Simulation summary

When Pt₂La₃CaSi₂ (Cm) is calculated with DFT-PBEsol, the unit cell volume (32 atoms) is 784.4 Å³.
We ran DFT-PBEsol on CdNa₂GeTe₂Se₂ (C2) and found that its unit-cell volume (16 atoms) is 441.7 Å³.
When C₅H₅FIN (P2₁/m) is calculated with rVV10, the volume of the unit cell (26 atoms) is 348.2 Å³.
When Ag₂Pd₅Se (I4mm) is calculated with MS-B86bl, the unit cell volume (Z = 2) is 256.4 Å³.
When ZnMn₂As₂ (P-3m1) is calculated with HSEsol, the cell volume (5 atoms) is 98.10 Å³ and the volume per atom is 19.62 Å³.
We ran PET-OMat-S (machine-learned potential) on NiSn (P63/mmc) and found that its unit cell volume is 69.78 Å³ and its number of atoms in the cell is 4.
We ran LAK on InAu (P6₃/mmc) and found that its volume of the unit cell is 98.76 Å³ and its number of formula units Z is 2.
When beta-TeI (C2/m) is calculated with DFT (LDA), the unit cell volume (16 atoms) is 567.7 Å³.
When VTa₃B₈ (P6/mmm) is calculated with DFT-r2SCAN, the unit-cell volume is 106.4 Å³ and the number of formula units Z is 1.
We ran r²SCAN+D3(BJ) on AlGaSe₃ (Cmc2₁) and found that its conventional cell volume (Z = 4) is 455.8 Å³ and its volume per atom is 22.79 Å³.
We ran DFT-r2SCAN on FeLiP (P4/nmm) and found that its cell volume (6 atoms) is 78.77 Å³.
When PbSr₂BaF₈ (I4/mmm) is calculated with DFT-r2SCAN, the volume of the conventional unit cell (Z = 2) is 415.9 Å³ and the volume per atom is 17.33 Å³.
We ran HSE06+D3 on YLuO₃ (R-3) and found that its volume of the conventional unit cell (hexagonal axes, Z = 6) is 412.8 Å³ and its volume per atom is 13.76 Å³.
We ran DFT-r2SCAN on Pt₉Ca₂B₆ (P6/mmm) and found that its volume of the conventional unit cell is 255.0 Å³, its number of atoms in the cell is 17 and its volume per atom is 15.00 Å³.
We ran DFT-PBEsol on CsCl-type LaMg and found that its unit-cell volume is 59.75 Å³, its number of atoms in the cell is 2 and its volume per atom is 29.88 Å³.
We ran DFT-PBE on FeTbGe (P-6m2) and found that its volume of the unit cell is 287.6 Å³, its number of formula units Z is 5 and its volume per atom is 19.17 Å³.